NaNdO2 (I41/amd), temperature: 300, carriers: electrons, doping: 19 by r²SCAN => longitudinal modulus, as AMSET was given it 153 GPa
PbSnGeTe3 (Cm), temperature: 600, bands: hse06, carriers: holes, doping: 19 by strained cells' stresses (r2SCAN+rVV10) => longitudinal modulus, as AMSET was given it 57 GPa